DFT results

Calculations on the Cl–Na complex (ClO–NaZn) in wurtzite zinc monoxide with hybrid DFT (HSE06) (remark: shallow levels aren't counted) yield an only stable charge of 0 e. With hybrid DFT (HSE06), we obtain for the H–H complex (Hᵢ–Hᵢ) in zinc-blende gallium monophosphide (remark: shallow levels aren't counted) an only stable charge of 0 e.